Simulation summary

Within HSE06 + SOC, Rb3As [P63/mmc] is found to have a undoped Seebeck coefficient (a, 300 K) of -506 μV/K, a undoped Seebeck coefficient (a, 600 K) of -263 μV/K, a undoped Seebeck coefficient (a, 900 K) of -191 μV/K, a undoped Seebeck coefficient (c, 300 K) of -557 μV/K, a undoped Seebeck coefficient (c, 600 K) of -266 μV/K and a undoped Seebeck coefficient (c, 900 K) of -190 μV/K.

Within r2SCAN meta-GGA, YbPdSn2 [Cmcm, #63] is found to have a mean interband ε2 from 800 to 2500 nm of 37.

CaSnAs2O8 [C2/m, #12] was studied in DFT (PBEsol), where its lowest optical phonon at the zone centre (negative if imaginary) equals 35.38 cm⁻¹, its mean electronic relative permittivity equals 3.430 and its long-wavelength refractive index (mean over directions) equals 1.852.

Electron transport in Ba2CuO2Br [R-3m, #166] was studied in r2SCAN + SOC, where its Seebeck coefficient at 300 K (doping 1e+18 per cm³) equals -604 μV/K, its Seebeck coefficient at 300 K (doping 1e+19 per cm³) equals -407 μV/K, its Seebeck coefficient at 300 K (doping 1e+20 per cm³) equals -218 μV/K and its Seebeck coefficient at 300 K (doping 1e+21 per cm³) equals -72 μV/K.

Nb3VO8 [Pm] was studied in r2SCAN meta-GGA (remark: doubtful), where its density of states within about 0.4 eV of the Fermi level equals 0.403 states/eV per atom.

SrMnN2 [P21/c, #14] was studied in r2SCAN meta-GGA, where its gap slope with pressure equals 35.0 meV/GPa, its calculated gap slope with log volume equals -3.11 eV, its calculated least direct gap slope with log volume equals 1.12 eV, its log moment slope with log volume equals 0.92 and its hydrostatic bulk modulus equals 88.9 GPa.

SrB2S3O13 [Pnma, #62] was studied in r2SCAN meta-GGA, where its nearest neighbours (B–O) equals 1.41 Å, its nearest neighbours (S–O) equals 1.43 Å and its nearest neighbours (Sr–O) equals 2.54 Å.

NiRuPt2 [Pmmm] was studied in r2SCAN meta-GGA, where its resistivity times mean free path along worst axis equals 13.9 ×10⁻¹⁶ Ω m².